Calculated properties

r²SCAN+rVV10 run on amorphous Ge20Si31Te49 (remark: a learned potential made the glass) finished: constant-volume specific heat (harmonic approximation, 100 K) = 0.186 J g⁻¹ K⁻¹, constant-volume specific heat (harmonic approximation, 150 K) = 0.224 J g⁻¹ K⁻¹, constant-volume specific heat (harmonic approximation, 200 K) = 0.246 J g⁻¹ K⁻¹, constant-volume specific heat (harmonic approximation, 250 K) = 0.259 J g⁻¹ K⁻¹, constant-volume specific heat (harmonic approximation, 300 K) = 0.268 J g⁻¹ K⁻¹, constant-volume specific heat (harmonic approximation, 400 K) = 0.277 J g⁻¹ K⁻¹
DFT (r2SCAN) run on Co0.9Zr0.1 glass (remark: a learned potential made the glass) finished: constant-volume specific heat (harmonic approximation, 100 K) = 0.231 J g⁻¹ K⁻¹, constant-volume specific heat (harmonic approximation, 150 K) = 0.305 J g⁻¹ K⁻¹, constant-volume specific heat (harmonic approximation, 200 K) = 0.341 J g⁻¹ K⁻¹, constant-volume specific heat (harmonic approximation, 250 K) = 0.361 J g⁻¹ K⁻¹, constant-volume specific heat (harmonic approximation, 300 K) = 0.372 J g⁻¹ K⁻¹, constant-volume specific heat (harmonic approximation, 400 K) = 0.385 J g⁻¹ K⁻¹
r²SCAN+rVV10 run on amorphous Ge27Sb33Te40 (remark: a learned potential made the glass) finished: constant-volume specific heat (harmonic approximation, 500 K) = 0.223 J g⁻¹ K⁻¹, constant-volume specific heat (harmonic approximation, 600 K) = 0.223 J g⁻¹ K⁻¹
r²SCAN+rVV10 run on amorphous Nb0.78Si0.15Ti0.07O2.39 (remark: a learned potential made the glass; the cells have voids) finished: constant-volume specific heat (harmonic approximation, 100 K) = 0.211 J g⁻¹ K⁻¹, constant-volume specific heat (harmonic approximation, 150 K) = 0.318 J g⁻¹ K⁻¹, constant-volume specific heat (harmonic approximation, 200 K) = 0.402 J g⁻¹ K⁻¹, constant-volume specific heat (harmonic approximation, 250 K) = 0.465 J g⁻¹ K⁻¹, constant-volume specific heat (harmonic approximation, 300 K) = 0.514 J g⁻¹ K⁻¹, constant-volume specific heat (harmonic approximation, 400 K) = 0.580 J g⁻¹ K⁻¹